Within r2SCAN, MnCo2Ni5 in Fmm2 is found to have an average Mn Bader charge of 0.66 e, an average Co Bader charge of 0.13 e and an average Ni Bader charge of -0.19 e. Within r2SCAN, LaMgPdGe2 in I-4m2 is found to have a TCR at 300 K of 0.36 % per K, a ρ(77 K) of 3.6 μΩ-cm, a resistivity of a 8 nm nanowire along the most favorable of the three axes at 300 K of 44 μΩ-cm, a current-weighted carrier mean free path ℓ (300 K) of 12 nm, a Drude momentum relaxation time at 300 K of 16 fs and a κe (Wiedemann–Franz, 300 K) of 36 W/(m·K). A neutral Zr-on-Ag antisite in ZrAgZn2 in P4/mmm (32-atom cell) was studied in PBEsol, where its D(E) averaged from about 0.4 eV below to about 0.4 eV above EF equals 0.579 states/eV per atom. TiSiC2 in P3m1 (-3% [0001] uniaxial strain) was studied in LDA, where its calculated band gap equals 1.04 eV. RbFeU2S4 in Cmcm was studied in HSE06, where its calculated Eg^dir equals 0.50 eV. Within r2SCAN+rVV10, Ag2HfGeO5 in P2_1/c is found to have a magnetic moment of 0.00 μB per atom. AlPd2 in I4/mmm (at the lattice parameters of AlAu2) was studied in PET-OMAD-S (machine-learned potential), where its min. optical phonon freq. at Γ (imag. as negative) equals 103.0 cm-1. Within r2SCAN, the Mössbauer hyperfine parameters of 155Gd in Gd4PtCd in F-43m is found to have an average Mössbauer isomer shift (IS) referenced to a source in a matrix of SmPd3 of 0.13 mm/s. Hg2Ge2SeS in P2_1/m (2/2 SL) was studied in LDA (remark: doubtful: it includes the strain energy of another functional's geometry), where its enthalpy of formation equals -0.15 eV/atom. Within PBEsol, a Mn substitutional on Pt (next to 3 Co, 7 Ni and 2 Pt) in Co2Pt3Ni4 in C2/m (site fraction 1/12) is found to have a D(E) averaged from about 0.4 eV below to about 0.4 eV above EF of 1.229 states/eV per atom, a spin polarization near the Fermi level of -46.06 %, a net spin magnetic moment per cell of 32.32 μB and a largest on-site spin moment of 3.198 μB. Within r2SCAN, Ni5Cu5Zn2 in C2/m is found to have a maximum ρλ over the transport axes of 14.9 ×10⁻¹⁶ Ω m². Cu2HgZn2Si2Te8 in P-4 (temperature: 600, bands: hse06, carriers: holes, doping: 19) was studied in r2SCAN's bands fitted to HSE06's (with spin-orbit coupling), where its Eg of the adopted band structure in HSE06 with spin-orbit interaction equals 1.17 eV. Within PET-OMat-S (machine-learned potential), Lu3HfZn2Al6 in R3m is found to have a min. optical phonon freq. at Γ (imag. as negative) of 80.44 cm-1. Within r2SCAN+rVV10 and r2SCAN, Cd2Sn2AsP3 in C2 is found to have a largest squared electromechanical coupling factor for thickness-shear vibration of 0.2 %, a maximum clamped-film piezoelectric constant e31,f of 0.14 C/m2 and a maximum harvesting FOM (e31,f)²/(ε_0ε_r) of 0.2 GPa. Within r2SCAN+rVV10, cubic FeRh(110)/tetragonal MgF2(110) (remark: this method failed a lab check: work of separation) is found to have a work per unit area to separate the interface into two free surfaces of 0.67 J/m². Within RPA@r2SCAN, LiBrF4 in I-4 (remark: doubtful: it includes the strain energy of another functional's geometry) is found to have an enthalpy of formation of -1.57 eV/atom. The (11-20) face of Re3Fe2Si3 in P6_3/mcm was studied in r2SCAN, where its workfunction equals 4.78 eV. Hf2TiN4 in R-3m was studied in r2SCAN, where its calculated band gap equals 0.07 eV. Within MACE-MPA-0 (machine-learned potential), LaRhPdBiAs in P4/nmm is found to have a volume of 22.0 Å3/atom. Within r2SCAN+U, Bi2CuFeO6 in R3 is found to have a shear modulus of 57.3 GPa, a Young's modulus E of 148 GPa, a Poisson's ratio of 0.30, a mass per unit volume of 8.70 g/cc, a modulus of hydrostatic compression of 117 GPa and a universal elastic anisotropy (AU) of 0.44. Within r2SCAN+U, Li4CoTiO6 in C2 is found to have a calculated Eg^dir of 1.88 eV. Within PBEsol, Ba3SrSn2Te6 in Cm is found to have a bulk modulus B of 36 GPa. Rb2K2RuO4 in C2/m was studied in r2SCAN, where its magnitude of e²qQ/h at the K site equals 5.08 MHz, its frequency of the uppermost K NQR line equals 2.55 MHz, its electric field gradient Vzz at Ru equals 1.66 ×10²¹ V/m², its Ru quadrupolar asymmetry parameter ηQ equals 0.37, its magnitude of e²qQ/h at the Ru site equals 18.5 MHz and its frequency of the uppermost Ru NQR line equals 5.41 MHz. Within r2SCAN+U+rVV10, K2MoBr5Cl in C2 is found to have an effective mass of electrons along the crystallographic a axis of 0.89 m_0 and an electron effective mass me* along the b direction of 0.90 m_0.